Simulation summary

r2SCAN+rVV10 gives CuFr₂Sb [Cmcm] a cell volume (Z = 4) of 652.6 Å³.
r2SCAN+rVV10 gives ZnCdSi₂Sb₄ [I4̄] a cell volume of 456.0 Å³, a number of formula units Z of 2 and a volume per atom of 28.50 Å³.
DFT-r2SCAN gives SnGeO4 [P-421m] a cell volume (12 atoms) of 128.4 Å³ and a volume per atom of 10.70 Å³.
DFT-r2SCAN gives RuMnBiO₆ [P312] a cell volume of 109.5 Å³, a number of formula units Z of 1 and a volume per atom of 12.17 Å³.
DFT-r2SCAN gives VMoO₆H [P1] a cell volume (Z = 1) of 107.6 Å³.
DFT-PBEsol gives AgCuAu2Sn2 [Immm] a cell volume (12 atoms) of 224.8 Å³.
RPBE gives NaSnN [P63mc] a cell volume of 114.2 Å³ and a number of atoms in the cell of 6.
r2SCAN+D3(BJ) predicts that VWTa₂S₈ [Imm2] has a cell volume (Z = 2) of 445.9 Å³.
rVV10 gives Re₂W₂S₇Te [Pm] a cell volume of 232.6 Å³ and a number of formula units Z of 1.
DFT-r2SCAN gives double perovskite Ca₃TeO₆ a cell volume (Z = 2) of 259.6 Å³.
DFT-r2SCAN predicts that Ga₃Cu₂Y₃ [Cmcm] has a cell volume (Z = 4) of 641.6 Å³.
DFT-r2SCAN predicts that HfNa₂S₃ [C2/m] has a cell volume (24 atoms) of 497.8 Å³.
DFT-r2SCAN gives Ba2NiH6 [C2/m] a cell volume of 266.4 Å³, a number of atoms in the cell of 18 and a volume per atom of 14.80 Å³.
PET-OMat-S (machine-learned potential) gives WVTaC₂ [R3m] a cell volume (hexagonal axes) of 174.0 Å³, a number of formula units Z of 3 and a volume per atom of 11.60 Å³.
DFT-r2SCAN predicts that CoIrZnAl [F-43m] has a cell volume of 204.6 Å³ and a number of formula units Z of 4.
r2SCAN+D3(BJ) gives AgPdBr₆ [C2/m] a cell volume (16 atoms) of 455.5 Å³ and a volume per atom of 28.47 Å³.
r2SCAN+rVV10 predicts that Rh2RuTe6 [C2/m] has a cell volume (126 atoms) of 2955 Å³.
r2SCAN+D3(BJ) predicts that PNO [I212121] has a cell volume of 145.3 Å³ and a number of formula units Z of 4.
r2SCAN+rVV10 gives Ba₅B₃O₉Br [C222₁] a cell volume of 1241 Å³ and a number of atoms in the cell of 72.
DFT-r2SCAN predicts that Ta₂PbO₆ [R3̄m] has a cell volume (hexagonal axes, Z = 9) of 1098 Å³.
PET-OMAD-S (machine-learned potential) gives PbCdAs₂ [Aem2] a cell volume (Z = 8) of 944.9 Å³.
DFT-r2SCAN predicts that USb₂ [Pnma] has a cell volume of 336.4 Å³ and a number of formula units Z of 4.
SevenNet-l3i5 (machine-learned potential) gives Co₃RuNb₂ [R3̄m] a cell volume (hexagonal axes, Z = 3) of 243.3 Å³.
DFT (LDA) predicts that MnPd3 [Pm-3m] has a cell volume of 55.36 Å³, a number of formula units Z of 1 and a volume per atom of 13.84 Å³.
PBE+D3 gives ordered Sn₀.₅Si₀.₂₅Ge₀.₂₅O₂ [P1] a cell volume (12 atoms) of 214.7 Å³.
MACE-MPA-0 (machine-learned potential) predicts that NiPt₂TiSi₄ [Pm] has a cell volume of 116.9 Å³, a number of formula units Z of 1 and a volume per atom of 14.62 Å³.
DFT-r2SCAN gives dmitryivanovite (Al₂CaO₄) a cell volume of 698.9 Å³ and a number of atoms in the cell of 56.
MACE-MPA-0 (machine-learned potential) gives Hf₂Zr₃O₁₀ [C2/m] a cell volume of 336.5 Å³ and a number of formula units Z of 2.
r2SCAN+D3(BJ) predicts that In2Al2STe3 [P3m1] has a cell volume of 249.0 Å³, a number of atoms in the cell of 8 and a volume per atom of 31.13 Å³.
SevenNet-l3i5 (machine-learned potential) gives AuPdSn4 [I-4m2] a cell volume (Z = 2) of 289.7 Å³ and a volume per atom of 24.14 Å³.
DFT-PBE predicts that fluorite-type TiH₂ has a cell volume (12 atoms) of 86.51 Å³ and a volume per atom of 7.210 Å³.
PET-OMat-S (machine-learned potential) gives W₂AlLiO₈ [P2] a cell volume (Z = 1) of 128.3 Å³.